Calculations on K2CdSnBi2 in P3m1 (at the lattice parameters of K2PbSnBi2) with HISS yield a calculated Eg of 0.0 eV.